Computed values

We ran Boltzmann transport at a constant relaxation time (r2SCAN's bands fitted to HSE06's, with spin-orbit coupling) on rock-salt cadmium sulfide and found that its best-to-worst-axis S²σ ratio at 600 K, at the electron concentration that maximises the best-axis S²σ is 1.0, its thermoelectric power factor (PF) anisotropy ratio, best/worst axis, with hole doping optimised for the best axis (T = 600 K) is 1.0 and its N_v*K* (p = 10²¹ cm⁻³, T = 600 K) is 31.3.
We ran r2SCAN+rVV10 with HSE06 band edges on Pnma NiSi(001) on Fm-3m BaSe(100) (remark: this method failed a lab check: a barrier's change between two metals on one substrate) and found that its electron injection barrier is 0.507 eV and its hole injection barrier is 2.16 eV.
We ran r2SCAN meta-GGA on GaPO₄ (gallium phosphate) (#63) (no spin) and found that its E_f is -2.2 eV/atom. Experiment gives GaPO4 (trigonal, P3121) a formation enthalpy of -1413 kJ/mol.
We ran r2SCAN meta-GGA on BaTa4O11 (P6322) and found that its calculated min. direct gap (incl. SOC) is 3.93 eV.
We ran r2SCAN meta-GGA on Al₂O₃ with a crystalline Mo metal gate, interfacial oxygen 4.5 nm⁻² (remark: a learned potential made the glass) and found that its metal work function after separation from the dielectric is 5.103 eV and its unrelaxed work of separation is 1.737 J m⁻².
We ran DFT (PBEsol) on YTl₂InCl₆ (#146) and found that its lowest optical phonon frequency at Γ (imaginary shown as negative) is 33.10 cm⁻¹, its average electronic part of the relative permittivity is 3.693, its direction-averaged n(0) is 1.922 and its n_e − n_o is -0.039.
We ran r2SCAN meta-GGA on Sc₂MgAg (#123) and found that its Sc 3d projected DOS at the Fermi level (states/eV per Sc atom) is 1.22 and its Ag 4d projected DOS at the Fermi level (states/eV per Ag atom) is 0.069.
We ran r2SCAN meta-GGA on Mn5Si3-type Y₅Si₃ and found that its volume is 25 Å³/atom.
When TlPdH₂F₈ (#2) is calculated with HSE06 hybrid DFT, the calculated electronic band gap is 2.6 eV.
When SrGe₂O₅ (#64) is calculated with r2SCAN meta-GGA, the net magnetic moment μ is 0.0 μB/atom.
When Sm3Zn11 (Immm) is calculated with r2SCAN meta-GGA, the single-crystal elastic constant C11 is 163 GPa, the single-crystal elastic constant C12 is 65.3 GPa, the single-crystal elastic constant C13 is 25.7 GPa, the single-crystal elastic constant C22 is 112 GPa, the single-crystal elastic constant C23 is 65.9 GPa and the single-crystal elastic constant C33 is 146 GPa.
When TiTa2Mo6 (P-31m) is calculated with r2SCAN meta-GGA, the compression modulus is 237 GPa.
When Bi substituting for Sb in In3GaAs2Sb2 (Pmm2) (1 in 8) is calculated with PET-MAD-S 1.6 (machine-learned potential), the substitution energy is 0.4 eV.
When CaCuSb (#194) is calculated with r2SCAN+SOC (remark: The undoped crystal's own electrons and holes change the coefficient by 10 μV/K or more up to 10¹⁹ per cm³ at 300 K, up to 10²⁰ at 600 K and up to 10²⁰ at 900 K, and the second set's often at heavier doping and lower temperature too. Those values, of which some even have their sign reversed, hang on the overlap, and on giving electrons and holes the same relaxation time. r2SCAN can close a real gap. HSE06 gives these bands a gap of 0.11 eV), the thermoelectric power of the undoped crystal at room temperature is -43 μV/K, the thermoelectric power of the undoped crystal at 600 K is -25 μV/K and the thermoelectric power of the undoped crystal at 900 K is -10 μV/K.
We ran r2SCAN meta-GGA on LiAlSiO4·H2O (Pna21) and found that its square root of the per-axis mean-square displacement (MSD) of Li at 298 K is 0.115 Å, its square root of the per-axis mean-square displacement (MSD) of Al at 298 K is 0.074 Å, its square root of the per-axis mean-square displacement (MSD) of H at 298 K is 0.256 Å, its square root of the per-axis mean-square displacement (MSD) of Si at 298 K is 0.073 Å and its square root of the per-axis mean-square displacement (MSD) of O at 298 K is 0.113 Å.
We ran r2SCAN+D3(BJ) on K₂MgH₃F (#71) (+1% biaxial strain in the (001) plane) and found that its strain energy E_s is 0.715 meV atom⁻¹ and its mean biaxial stress (tension positive) is 0.742 GPa.
When Pt₂CuGa (#47) is calculated with MACE-MPA-0 (machine-learned potential), the lowest optical phonon frequency at Γ (imaginary shown as negative) is 73.08 cm⁻¹.
We ran HISS on TaVPt₂Al₂ (#115) and found that its calculated electronic band gap is 1.3 eV.
When Cs₃TlW₂S₈ (#7) is calculated with G₀W₀@r2SCAN, the calculated E_g,dir − E_g (G0W0, no excitonic effects) is 0.02 eV.
We ran r2SCAN meta-GGA on OsGe (P213) and found that its κ_L along a at room temperature (BTE, r2SCAN) is 9.03 W/mK, its phonon thermal conductivity along b at room temperature from r²SCAN Boltzmann transport calculations is 9.03 W/mK, its lattice thermal conductivity κ_L in the c direction at room temperature from the phonon BTE with the r2SCAN functional is 9.03 W/mK, its thermal-conductivity-weighted median phonon mean free path at room temperature from r2SCAN BTE calculations is 43.3 nm, its isotopically pure average lattice thermal conductivity at room temperature (r2SCAN, BTE) is 9.18 W/mK and its fractional four-phonon contribution to the inverse lifetime of heat-carrying phonons at room temperature from Boltzmann transport theory at the r2SCAN level is 4.6 %.
When Y₆RhIr₅ (#65) is calculated with r2SCAN meta-GGA, the density ρ is 11.1 g/cm3.
We ran r2SCAN+rVV10 on cubic LaSn₃(111) deposited on cubic LaPb₃(111) and found that its work of interfacial separation is 1.42 J m⁻², its minimum interfacial distance is 3.35 Å and its ΔΦ (LaSn₃ relative to LaPb₃) is -0.0206 eV.
When CdFeSn(PO4)3 (R3c) is calculated with r2SCAN+U, the cadmium electric field gradient (V_zz) is -8.64 ×10²¹ V/m², the EFG asymmetry (Cd) is 0.00, the iron electric field gradient (V_zz) is 0.76 ×10²¹ V/m², the EFG asymmetry (Fe) is 0.00, the tin electric field gradient (V_zz) is 0.60 ×10²¹ V/m² and the EFG asymmetry (Sn) is 0.00.
We ran r2SCAN meta-GGA on Zr₂IrSi (#11) and found that its electron occupation of the 4d subshell per zirconium atom is 3.0, its Zr 4d-band center vs. E_F (occupied states) is -2.33 eV, its electron occupation of the 5d subshell per iridium atom is 7.9, its Ir 5d-band center vs. E_F (occupied states) is -3.37 eV, its electron occupation of the 3p subshell per silicon atom is 3.1 and its Si 3p-band center vs. E_F (occupied states) is -3.16 eV.